First-principles data

Task: estimate the r²SCAN result for Ca6AuGa5 [Cmmm].
Answer: volume-normalised absorption cross-section of a small spherical particle in water over 400–700 nm 29 μm²/μm³ and volume-normalised absorption cross-section of a small spherical particle in water over 700–1350 nm 5.0 μm²/μm³

Q: What does r²SCAN give for Cr [Im-3m, no. 229]?
A: The volume-normalised absorption cross-section of a small spherical particle in water over 400–700 nm is 7.9 μm²/μm³ and the volume-normalised absorption cross-section of a small spherical particle in water over 700–1350 nm is 2.5 μm²/μm³.